DFT results

Bi7ScTi6O24 (space group P1, triclinic) by r2SCAN shifted to the HSE06 gap → threshold energy for direct absorption of 1 per micrometer 4.20 eV, calculated energy difference ΔE (absorption onset minus band gap) 0.62 eV, threshold energy for direct absorption of 10 per micrometer 4.57 eV, α_dir(589 nm) 0.00 per μm, maximum theoretical PV efficiency for a 0.5-micrometer-thick absorber (direct absorption only) 0.0 %
K2SiSeS2 (space group C2/m) by r2SCAN+rVV10 shifted to the HSE06 gap → threshold energy for direct absorption of 1 per micrometer 4.10 eV, calculated energy difference ΔE (absorption onset minus band gap) 0.57 eV, threshold energy for direct absorption of 10 per micrometer 4.75 eV, α_dir(589 nm) 0.00 per μm, maximum theoretical PV efficiency for a 0.5-micrometer-thick absorber (direct absorption only) 0.1 %